Computed values

- Mg5S2Se2Te [Imm2, orthorhombic]: GGA-PBEsol unit-cell volume (20 atoms) 516.5 Å³, volume per atom 25.82 Å³
- NbNH [Pmn2_1, orthorhombic]: SevenNet-0 (machine-learned potential) unit-cell volume (6 atoms) 57.50 Å³, volume per atom 9.584 Å³
- Ru4NiRh3Co6 [Pm, monoclinic]: r²SCAN (remark: doubtful) unit-cell volume (Z = 1) 175.2 Å³
- ScAl [Pbcm]: r²SCAN unit-cell volume 318.4 Å³, number of formula units Z 8, volume per atom 19.90 Å³
- AuZnAl4 [I4_1/amd, tetragonal]: r²SCAN+rVV10 unit-cell volume 419.4 Å³, number of formula units Z 4
- BaPdCd2 [Cmcm, orthorhombic]: r²SCAN unit-cell volume (16 atoms) 425.6 Å³
- In3O4I [P4/mmm]: OFR2 unit-cell volume (8 atoms) 132.6 Å³
- Sn2SeTe [P2_1/m, monoclinic]: rev-vdW-DF2 unit-cell volume 474.8 Å³, number of formula units Z 4
- Ti2ZnGa3 [P2/m, monoclinic]: GGA-PBEsol unit-cell volume (Z = 1) 89.40 Å³, volume per atom 14.90 Å³
- ZrTcSb [I4/mmm, tetragonal]: r²SCAN unit-cell volume (Z = 4) 246.1 Å³
- SiGe3 [P-4m2]: MACE-MPA-0 (machine-learned potential) unit-cell volume 89.76 Å³, number of atoms in the cell 4
- WTiO4 [Pmmm, orthorhombic]: r²SCAN unit-cell volume 130.9 Å³, number of formula units Z 2, volume per atom 10.91 Å³